compound; space group; theory; result
B6 Ti5; Cmmm; DFT-r2SCAN; resistivity × MFP, worst axis 29.0 ×10⁻¹⁶ Ω m²
Bi1 Ir1 Mg3; Pmma; DFT-r2SCAN; resistivity × MFP, worst axis 25.0 ×10⁻¹⁶ Ω m²
B1 Co1 La1; P4/nmm; r2SCAN+rVV10; "resistivity × MFP, worst axis 29.9 ×10⁻¹⁶ Ω m²; spin polarization P of the electric current 3 %"
Mo1 Tc3 Ti2; P4/mmm; DFT-r2SCAN; resistivity × MFP, worst axis 10.9 ×10⁻¹⁶ Ω m²
Au2 Ni1 Sc1; I-4m2; DFT-r2SCAN; resistivity × MFP, worst axis 18.2 ×10⁻¹⁶ Ω m²
Ga1 Ge1 Ir4 Zn2; P4/mmm; DFT-r2SCAN; resistivity × MFP, worst axis 17.9 ×10⁻¹⁶ Ω m²
Ir2 Ni4 Rh3; C2/m; DFT-r2SCAN; "resistivity × MFP, worst axis 9.44 ×10⁻¹⁶ Ω m²; spin polarization P of the electric current -4 %"
Hf1 Sb1; P63/mmc; DFT-r2SCAN; resistivity × MFP, worst axis 33.4 ×10⁻¹⁶ Ω m²
Ir2 Mg1 O6 Pd1; Cmmm; DFT-r2SCAN; "resistivity × MFP, worst axis 49.6 ×10⁻¹⁶ Ω m²; spin polarization P of the electric current -42 %"
Rh1 Y1 Zr1; P-62m; DFT-r2SCAN; resistivity × MFP, worst axis 21.2 ×10⁻¹⁶ Ω m²
Al3 P1 Zr5; P63/mcm; DFT-r2SCAN; resistivity × MFP, worst axis 34.6 ×10⁻¹⁶ Ω m²
Au4 Mg1 Sn3 Sr2; P-4m2; DFT-r2SCAN; resistivity × MFP, worst axis 20.1 ×10⁻¹⁶ Ω m²
Er1 Pd1 Sn1; P-62m; DFT-r2SCAN; resistivity × MFP, worst axis 35.3 ×10⁻¹⁶ Ω m²
ordered Ta0.75Nb0.25S2; R-3m; r2SCAN+rVV10; resistivity × MFP, worst axis 140 ×10⁻¹⁶ Ω m²
Ga2 La1 Pt5; Immm; DFT-r2SCAN; resistivity × MFP, worst axis 26.3 ×10⁻¹⁶ Ω m²
As8 Cu5 Y4; Amm2; DFT-r2SCAN; resistivity × MFP, worst axis 413 ×10⁻¹⁶ Ω m²
Au4 In1 Mg2 Sn1; R-3m; DFT-r2SCAN; resistivity × MFP, worst axis 13.8 ×10⁻¹⁶ Ω m²
Sc2Ni3Ge; R-3m; DFT-r2SCAN; resistivity × MFP, worst axis 16.3 ×10⁻¹⁶ Ω m²
ErGa; Cmcm; DFT-r2SCAN; "resistivity × MFP, worst axis 27.8 ×10⁻¹⁶ Ω m²; spin polarization P of the electric current 35 %"
Sr2Ag4Zn3Al; P-4m2; DFT-r2SCAN; resistivity × MFP, worst axis 23.1 ×10⁻¹⁶ Ω m²
Ti2RuAl; P4/mmm; DFT-r2SCAN; resistivity × MFP, worst axis 32.4 ×10⁻¹⁶ Ω m²
Ga1 La3 Pd3; C2/m; DFT-r2SCAN; resistivity × MFP, worst axis 29.7 ×10⁻¹⁶ Ω m²
Co1 Dy2 Ge2; C2/m; DFT-r2SCAN; resistivity × MFP, worst axis 79.4 ×10⁻¹⁶ Ω m²
Al1 Fe2 Nb1; P4/mmm; DFT-r2SCAN; resistivity × MFP, worst axis 24.6 ×10⁻¹⁶ Ω m²
DyMnSi; Pnma; DFT-r2SCAN; resistivity × MFP, worst axis 35.8 ×10⁻¹⁶ Ω m²
Ca2 Ru1 Zn2; Immm; DFT-r2SCAN; resistivity × MFP, worst axis 33.0 ×10⁻¹⁶ Ω m²
In1 Ti1 Zn1 Zr1; P4mm; DFT-r2SCAN; "resistivity × MFP, worst axis 31.1 ×10⁻¹⁶ Ω m²; spin polarization P of the electric current -5 %"
Ti; R-3m; DFT-r2SCAN; resistivity × MFP, worst axis 12.3 ×10⁻¹⁶ Ω m²
Ag1 Au4 Zn3; I4/mmm; DFT-r2SCAN; resistivity × MFP, worst axis 14.0 ×10⁻¹⁶ Ω m²
Pt2 Ru3 Y8; Cmmm; DFT-r2SCAN; resistivity × MFP, worst axis 28.8 ×10⁻¹⁶ Ω m²
NbCo2Ir; P4/mmm; DFT-r2SCAN; "resistivity × MFP, worst axis 11.5 ×10⁻¹⁶ Ω m²; spin polarization P of the electric current -27 %"
cementite-type Ni3C; -; DFT-r2SCAN; resistivity × MFP, worst axis 18.3 ×10⁻¹⁶ Ω m²